Calculations on SrAlSiH (space group #156) with PBE+D3 yield a volume of the conventional unit cell (4 atoms) of 75.12 Å³. Calculations on Ag4BiTa3O12 (space group #148) with DFT-PBE yield a cell volume V (hexagonal axes) of 768.6 Å³, a number of formula units Z of 3 and a volume per atom of 12.81 Å³. With DFT-PBEsol, we obtain for MgAgAs (space group F-43m) a cell volume V (Z = 4) of 238.1 Å³. Calculations on La2SnSi3Sb2 (space group Fmmm) with DFT-r2SCAN yield a cell volume of 774.6 Å³ and a number of formula units Z of 4. With DFT-r2SCAN, we obtain for ScHf3P4 (space group P2/c) a conventional cell volume of 288.0 Å³, a number of atoms in the cell of 16 and a volume per atom of 18.00 Å³. With vdW-DF3-opt2, we obtain for ordered NbZr0.5Ti0.5N2 (space group #156) a unit-cell volume of 85.17 Å³ and a number of atoms in the cell of 8. With SCAN, we obtain for MoSi2-type OsAl2 a unit cell volume of 81.72 Å³, a number of formula units Z of 2 and a volume per atom of 13.62 Å³. Calculations on Ag (space group I4/mmm) with MACE-MPA-0 (machine-learned potential) yield a cell volume (2 atoms) of 36.52 Å³. With DFT (LDA), we obtain for CdN4 (space group C2/m) a cell volume V of 105.2 Å³ and a number of atoms in the cell of 10. Calculations on KLi2BO3 (space group Pnma) with DFT-r2SCAN yield a unit cell volume (Z = 4) of 325.4 Å³. Calculations on Ca6S5Se (space group #12) with DFT-r2SCAN yield a cell volume V of 566.2 Å³ and a number of formula units Z of 2. Calculations on KInC2O6 (space group #148) with MACE-MPA-0+D3(BJ) (machine-learned potential) yield a volume of the conventional unit cell (hexagonal axes) of 406.1 Å³ and a number of formula units Z of 3. Calculations on InAlO3 (space group #12) with MACE-MPA-0 (machine-learned potential) yield a volume of the unit cell (Z = 4) of 224.9 Å³ and a volume per atom of 11.24 Å³. Calculations on Ir2CuAl (space group #123) with DFT-r2SCAN yield a unit cell volume (4 atoms) of 52.45 Å³. With DFT-r2SCAN, we obtain for Sr2FeAuS4 (space group #15) a cell volume V (Z = 8) of 1583 Å³. Calculations on ZnCdHg3S2Te3 (space group #6) with MACE-MPA-0 (machine-learned potential) yield a unit cell volume of 626.7 Å³, a number of formula units Z of 2 and a volume per atom of 31.33 Å³. With DFT-HSE06, we obtain for awaruite (FeNi3) a unit cell volume of 45.00 Å³ and a number of atoms in the cell of 4. Calculations on SrCaRu2O6 (space group P4/mmm) with SevenNet-l3i5 (machine-learned potential) yield a unit-cell volume (10 atoms) of 123.9 Å³ and a volume per atom of 12.39 Å³. With GFN1-xTB (tight binding), we obtain for In3BP4 (space group #215) a unit-cell volume (8 atoms) of 178.9 Å³. With DFT-r2SCAN, we obtain for HfMn (space group #221) a cell volume V of 35.68 Å³, a number of atoms in the cell of 2 and a volume per atom of 17.84 Å³. With r²SCAN+D3(BJ)-ATM, we obtain for TiIrMgAl (space group #216) a volume of the unit cell of 237.8 Å³ and a number of atoms in the cell of 16. With rVV10, we obtain for KPt2P2 (space group #139) a cell volume V (10 atoms) of 221.2 Å³ and a volume per atom of 22.12 Å³. With DFT-r2SCAN, we obtain for FePd (space group #10) a cell volume of 164.9 Å³, a number of atoms in the cell of 12 and a volume per atom of 13.74 Å³. With SCAN, we obtain for PtMg2 (space group #225) a unit cell volume of 237.0 Å³ and a number of atoms in the cell of 12. With DFT-HSE06, we obtain for cubic Hf3N4 a cell volume V of 300.2 Å³, a number of formula units Z of 4 and a volume per atom of 10.72 Å³. With SevenNet-0 (machine-learned potential), we obtain for OsTlBr6 (space group #166) (remark: doubtful: it relaxed to a cell whose proportions differ from the given one's by over 8%) a cell volume (hexagonal axes) of 848.0 Å³ and a number of atoms in the cell of 24. Calculations on orthorhombic MgSiO3 perovskite with SevenNet-0 (machine-learned potential) yield a volume of the conventional unit cell (20 atoms) of 167.6 Å³ and a volume per atom of 8.380 Å³. Calculations on Co2AgCu (space group #187) with EAM (force field) yield a cell volume (Z = 1) of 52.08 Å³. With DFT-r2SCAN, we obtain for rock-salt CaS a volume of the conventional unit cell (Z = 4) of 184.8 Å³. Calculations on LiPt2Al (space group #123) with DFT-r2SCAN yield a conventional cell volume (Z = 1) of 53.68 Å³. With MEAM (force field), we obtain for fcc Ca (space group Fm-3m) a volume of the conventional unit cell (4 atoms) of 173.8 Å³. With DFT-r2SCAN, we obtain for Zr3Si2 (space group #127) a volume of the unit cell of 187.2 Å³, a number of formula units Z of 2 and a volume per atom of 18.72 Å³.